Simulation summary

Nb2GaSb3 (P-4m2) | GGA-PBEsol | cell volume V (Z = 1): 119.6 Å³ | volume per atom: 19.93 Å³
PbSiCSn (P3m1, #156) | PW91 | cell volume V (Z = 1): 91.27 Å³ | volume per atom: 22.82 Å³
Rb$_{2}$CoFeS$_{4}$ (C2, #5) | r²SCAN | cell volume V: 428.2 Å³ | number of formula units Z: 2 | volume per atom: 26.76 Å³
YScGa$_{6}$N$_{8}$ (C2/m, #12) | r2SCAN+D3(BJ)-ATM | cell volume V (32 atoms): 333.7 Å³